crystal & symmetry & case & functional & V/N [Å^3/atom] \\
\hline
Cu4PdLa & F-43m & - & r2SCAN meta-GGA & 15 \\
AlInN2 & I-42d & [001] axis strained uniaxially by -0.5% & BEEF-vdW & 13 \\
GeMoO4 & I41md & - & r²SCAN+U & 10 \\
AgCu3 & C2/m & - & r2SCAN meta-GGA & 13 \\